{"compound": "Y6Si2PSe3", "space_group": "C2/m", "method": "DFT-r2SCAN", "elastic constant (C11) [GPa]": 166, "elastic constant (C12) [GPa]": 28.2, "elastic constant (C13) [GPa]": 31.4, "elastic constant (C22) [GPa]": 142, "elastic constant (C23) [GPa]": 59.8, "elastic constant (C33) [GPa]": 138}
{"compound": "ZrSe3", "space_group": "Cmcm", "method": "r2SCAN+rVV10", "remark": "elastically unstable", "elastic constant (C44) [GPa]": 16.6, "elastic constant (C55) [GPa]": 23.4, "elastic constant (C66) [GPa]": -9.3}
{"compound": "Hf4Zr3In", "space_group": "Immm", "method": "DFT-r2SCAN", "elastic constant (C44) [GPa]": 60.7, "elastic constant (C55) [GPa]": 64.6, "elastic constant (C66) [GPa]": 81.3}
{"compound": "Au3Sb2Te2", "space_group": "P-1", "method": "r2SCAN+rVV10", "elastic constant (C24) [GPa]": -25.9, "elastic constant (C25) [GPa]": -11.9, "elastic constant (C26) [GPa]": 1.8, "elastic constant (C34) [GPa]": -21.1, "elastic constant (C35) [GPa]": -8.5, "elastic constant (C36) [GPa]": -4.8}
{"compound": "Y6Si2TeS3", "space_group": "C2/m", "method": "DFT-r2SCAN", "elastic constant (C46) [GPa]": -10.5}
{"compound": "Co(NO3)2·2H2O", "space_group": "P2_1/c", "method": "r2SCAN+U+rVV10", "elastic constant (C46) [GPa]": -8.0}
{"compound": "Hf2AgGa3", "space_group": "Cm", "method": "DFT-r2SCAN", "elastic constant (C46) [GPa]": -1.6}
{"compound": "LaAgGa", "space_group": "Imm2", "method": "DFT-r2SCAN", "elastic constant (C44) [GPa]": 24.1, "elastic constant (C55) [GPa]": 44.5, "elastic constant (C66) [GPa]": 17.5}
{"compound": "C6H11O5N", "space_group": "P1", "method": "r2SCAN+rVV10", "elastic constant (C24) [GPa]": -3.6, "elastic constant (C25) [GPa]": -0.2, "elastic constant (C26) [GPa]": -2.7, "elastic constant (C34) [GPa]": 1.6, "elastic constant (C35) [GPa]": 2.5, "elastic constant (C36) [GPa]": 3.1}
{"compound": "CaCu8P4", "space_group": "I4/m", "method": "DFT-r2SCAN", "remark": "elastically unstable", "elastic constant (C16) [GPa]": -11.9}
{"compound": "PrAlSi2", "space_group": "P-3m1", "method": "DFT-r2SCAN", "elastic constant (C11) [GPa]": 134, "elastic constant (C12) [GPa]": 64.4, "elastic constant (C13) [GPa]": 50.8, "elastic constant (C33) [GPa]": 129, "elastic constant (C44) [GPa]": 53.5, "elastic constant (C14) [GPa]": 13.8}
{"compound": "BaAg2GeS4", "space_group": "I222", "method": "DFT-r2SCAN", "elastic constant (C11) [GPa]": 104, "elastic constant (C12) [GPa]": 42.6, "elastic constant (C13) [GPa]": 34.0, "elastic constant (C22) [GPa]": 50.1, "elastic constant (C23) [GPa]": 25.6, "elastic constant (C33) [GPa]": 54.7}
{"compound": "Cr2Te4O11", "space_group": "P2_1/c", "method": "r2SCAN+U", "elastic constant (C44) [GPa]": 52.2, "elastic constant (C55) [GPa]": 32.0, "elastic constant (C66) [GPa]": 29.2, "elastic constant (C15) [GPa]": 4.6, "elastic constant (C25) [GPa]": -6.5, "elastic constant (C35) [GPa]": -17.4}
{"compound": "Ba2MgSn3", "space_group": "Cm", "method": "DFT-r2SCAN", "elastic constant (C11) [GPa]": 50.1, "elastic constant (C12) [GPa]": 26.3, "elastic constant (C13) [GPa]": 13.1, "elastic constant (C22) [GPa]": 72.1, "elastic constant (C23) [GPa]": 17.8, "elastic constant (C33) [GPa]": 67.2}
{"compound": "PdAuIn4", "space_group": "P4/mmm", "method": "DFT-r2SCAN", "elastic constant (C11) [GPa]": 118, "elastic constant (C12) [GPa]": 60.3, "elastic constant (C13) [GPa]": 65.8, "elastic constant (C33) [GPa]": 112, "elastic constant (C44) [GPa]": 30.0, "elastic constant (C66) [GPa]": 24.2}
{"compound": "TiTaC", "space_group": "C2/m", "method": "DFT-r2SCAN", "elastic constant (C11) [GPa]": 346, "elastic constant (C12) [GPa]": 73.1, "elastic constant (C13) [GPa]": 190, "elastic constant (C22) [GPa]": 463, "elastic constant (C23) [GPa]": 124, "elastic constant (C33) [GPa]": 299}
{"compound": "Sc6FeAg2", "space_group": "Amm2", "method": "DFT-r2SCAN", "remark": "elastically unstable", "elastic constant (C11) [GPa]": 78.6, "elastic constant (C12) [GPa]": 61.5, "elastic constant (C13) [GPa]": 61.8, "elastic constant (C22) [GPa]": 95.3, "elastic constant (C23) [GPa]": 55.1, "elastic constant (C33) [GPa]": 97.0}
{"compound": "Fe2Pd8Bi", "space_group": "C2/m", "method": "DFT-r2SCAN", "elastic constant (C11) [GPa]": 220, "elastic constant (C12) [GPa]": 141, "elastic constant (C13) [GPa]": 112, "elastic constant (C22) [GPa]": 199, "elastic constant (C23) [GPa]": 132, "elastic constant (C33) [GPa]": 216}
{"compound": "Ca3Ag4Al2", "space_group": "C2/m", "method": "DFT-r2SCAN", "elastic constant (C44) [GPa]": 18.3, "elastic constant (C55) [GPa]": 22.0, "elastic constant (C66) [GPa]": 22.0, "elastic constant (C15) [GPa]": -5.0, "elastic constant (C25) [GPa]": -6.6, "elastic constant (C35) [GPa]": -11.5}
{"compound": "β-sodium gallate", "method": "DFT-r2SCAN", "elastic constant (C11) [GPa]": 119, "elastic constant (C12) [GPa]": 86.8, "elastic constant (C13) [GPa]": 38.9, "elastic constant (C22) [GPa]": 140, "elastic constant (C23) [GPa]": 71.9, "elastic constant (C33) [GPa]": 119}
{"compound": "C14H8CuN6O2", "space_group": "P-1", "method": "r2SCAN+rVV10", "elastic constant (C44) [GPa]": 4.6, "elastic constant (C55) [GPa]": 6.3, "elastic constant (C66) [GPa]": 15.8, "elastic constant (C14) [GPa]": 4.0, "elastic constant (C15) [GPa]": -0.1, "elastic constant (C16) [GPa]": -5.8}
{"compound": "MgRuO4", "space_group": "P2/c", "method": "DFT-r2SCAN", "elastic constant (C11) [GPa]": 191, "elastic constant (C12) [GPa]": 110, "elastic constant (C13) [GPa]": 109, "elastic constant (C22) [GPa]": 229, "elastic constant (C23) [GPa]": 94.0, "elastic constant (C33) [GPa]": 290}
{"compound": "Sc3RhZn", "space_group": "Cmcm", "method": "DFT-r2SCAN", "elastic constant (C11) [GPa]": 141, "elastic constant (C12) [GPa]": 63.8, "elastic constant (C13) [GPa]": 64.2, "elastic constant (C22) [GPa]": 108, "elastic constant (C23) [GPa]": 71.2, "elastic constant (C33) [GPa]": 142}
{"compound": "CaPdGa2Al", "space_group": "Imm2", "method": "DFT-r2SCAN", "elastic constant (C44) [GPa]": 36.1, "elastic constant (C55) [GPa]": 34.0, "elastic constant (C66) [GPa]": 32.3}